monoclinic LiMnO2 (space group C2/m) | DFT-r2SCAN | energy of a vacancy of O in a face 4.20 eV